First-principles data

We ran r2SCAN+rVV10 on Ba₃Si₂P₄ in C2/c, No. 15 and found that its shear modulus of elasticity is 27.3 GPa, its modulus of elasticity in tension is 68.6 GPa, its Poisson ratio (ν) is 0.26, its ρ is 3.88 g/cm3, its bulk modulus of elasticity is 47.1 GPa and its universal elastic anisotropy index is 0.71. When TaVGeC in P6̄m2, No. 187 is calculated with r2SCAN, the shear modulus of elasticity is 105 GPa, the modulus of elasticity in tension is 269 GPa, the Poisson ratio (ν) is 0.28, the ρ is 10.1 g/cm3, the bulk modulus of elasticity is 206 GPa and the universal elastic anisotropy index is 0.88. We ran r2SCAN on TiIr₂Zn in Fm3̄m, No. 225 and found that its shear modulus of elasticity is 119 GPa, its modulus of elasticity in tension is 308 GPa, its Poisson ratio (ν) is 0.29, its ρ is 14.7 g/cm3, its bulk modulus of elasticity is 250 GPa and its universal elastic anisotropy index is 0.33. We ran r2SCAN+rVV10 on (N₂H₅)₄(P₄O₁₂) in P1̄, No. 2 and found that its shear modulus of elasticity is 10.9 GPa, its modulus of elasticity in tension is 28.7 GPa, its Poisson ratio (ν) is 0.32, its ρ is 1.90 g/cm3, its bulk modulus of elasticity is 24.7 GPa and its universal elastic anisotropy index is 1.7.